Within r²SCAN+rVV10, tetragonal Na2Tl3I3Br2 (space group I4/mmm, no. 139) is found to have a calculated smallest direct gap including spin–orbit coupling (SOC) of 2.20 eV.
monoclinic KSbPo2 (space group C2/c, no. 15) was studied in r²SCAN+rVV10, where its calculated smallest direct gap including spin–orbit coupling (SOC) equals 0.44 eV.
Ba2TaO3N (space group Cmcm) was studied in r²SCAN, where its calculated smallest direct gap including spin–orbit coupling (SOC) equals 1.37 eV.
monoclinic KTl2YCl6 (space group P21/c, no. 14) was studied in r²SCAN+rVV10, where its calculated smallest direct gap including spin–orbit coupling (SOC) equals 4.31 eV.